Calculated properties

Formula; Space group; Case; Theory; Remark; DOS within ~0.2 eV of E_F [states/eV per atom]
Zr5Al3(101) surface; I4/mcm; 12.0 Å thin film; HSE; -; 0.822
WMo2Te6; C2/m; +2.4% (001) biaxial strain; r2SCAN+rVV10; doubtful: the average over energy may be far from the value at the Fermi level itself, and can even change the other way; 0.568
RuPtAgAl3; Amm2; -; HISS+SOC; -; 0.348
V4AlSnC2; P-6m2; -; r²SCAN; -; 0.560